Calculated properties

formula; space group; theory; result
Ni4Au5; I4/mmm; DFT-PBEsol; "conventional cell volume (Z = 2) 254.0 Å³; volume per atom 14.11 Å³"
ordered Mg₀.₇₅Zn₀.₂₅O; Pm3̄m, no. 221; DFT-PBEsol; unit cell volume (8 atoms) 75.58 Å³